First-principles data

[r²SCAN+rVV10] Li2C2O4·10H2O in P-1: average volume per atom = 8 Å³ per atom
[r²SCAN+rVV10] K3ReCl7 in Cm: average volume per atom = 29 Å³ per atom